{"compound": "TlSbTe2 (thallium antimony telluride)", "space_group": "#166", "method": "HSE06 with spin-orbit coupling", "Eg (HSE06+SOC) [eV]": 0.00, "E_inv (HSE06, negative for inverted bands) [eV]": 0.00, "topological gap (HSE06) [eV]": 0.00}